Computed values

Compound & Space group & Method & Result \\
\hline
CaZn(CO3)2 & R-3 & r2SCAN meta-GGA & cell volume (hexagonal axes) 320.7 Å³; number of atoms in the cell 30 \\
Ag3Mo3O9(AsO4) & P-1 & HSE06 hybrid DFT & cell volume 564.0 Å³; number of formula units Z 2 \\
Re51Sn & P-6 & DFT (PBEsol) & cell volume 761.3 Å³; number of atoms in the cell 52 \\
BaPb2O2S & P2_1/m & r²SCAN+rVV10 & cell volume (Z = 2) 286.4 Å³ \\